AM05 run on Nb7Mo [P4/mmm, no. 123] finished: volume = 17.2 Å³/atom
r²SCAN+U run on MgFe2(PO4)2 [C2/c, no. 15] finished: volume = 11.5 Å³/atom